compound	space group	method	result
Pd2HfIn	Fm-3m	r2SCAN meta-GGA	M_tot 0.00 μB per formula unit
Ta2V3Si3	Ibam	DFT (PBE)	total spin moment 0.00 μB per formula unit
K10Nb10V6O45	P-3m1	r2SCAN+rVV10	total spin moment 0.00 μB per formula unit
SrAl2Si2	P-3m1	r2SCAN meta-GGA	magnetic moment 0.00 μB/formula unit